DFT results

IrSeF in P3m1 | PET-MAD-S 1.6+D3(BJ) (machine-learned potential) | unit cell volume (3 atoms) 50.20 Å³
V2NbSi2 in #127 | r2SCAN meta-GGA | unit cell volume (10 atoms) 139.8 Å³
P4N4Cl8 in #86 | r²SCAN+rVV10 | unit cell volume 668.2 Å³ | number of atoms in the cell 32 | volume per atom 20.88 Å³
TiBeSi in #74 | r2SCAN meta-GGA | unit cell volume (12 atoms) 144.1 Å³
Mg2GaSbN4 in #6 | PET-MAD-S 1.6 (machine-learned potential) | unit cell volume (Z = 1) 104.1 Å³
CuAuSe in #63 | r²SCAN+rVV10 | unit cell volume (Z = 4) 236.0 Å³ | volume per atom 19.67 Å³
ZnAl3AsTe4 in #1 | r2SCAN meta-GGA | unit cell volume 524.2 Å³ | number of atoms in the cell 18 | volume per atom 29.12 Å³
Mg3Fe20B6 in #225 | r2SCAN meta-GGA | unit cell volume 1255 Å³ | number of atoms in the cell 116